Computed values

Calculations on GaInPd6 (P4/mmm, No. 123) with r2SCAN meta-GGA yield a density of states at the Fermi level of 0.80 per eV per atom.
Calculations on Mo2OsTi8 (C2/m, No. 12) with r2SCAN meta-GGA yield a density of states at the Fermi level of 0.98 per eV per atom.
Calculations on HfNiZn2 (Cmcm, No. 63) with r2SCAN meta-GGA yield a density of states at the Fermi level of 0.52 per eV per atom.
Calculations on SrMg4Ga4 (P42/nmc) with r2SCAN meta-GGA yield a density of states at the Fermi level of 0.31 per eV per atom.